Simulation summary

cubic KAcFe2O6 (Fm-3m)
functional: r²SCAN+U
cell volume V: 468.8 Å³
number of formula units Z: 4

orthorhombic IrPb (Cmcm)
functional: PBEsol
cell volume V: 164.7 Å³
number of formula units Z: 4
volume per atom: 20.59 Å³

tetragonal LiTaO3 (P4/mbm)
functional: PBEsol
cell volume V (10 atoms): 113.0 Å³
volume per atom: 11.30 Å³

monoclinic TaSn2Se6 (C2/m)
functional: r²SCAN+D3(BJ)
cell volume V (Z = 2): 465.4 Å³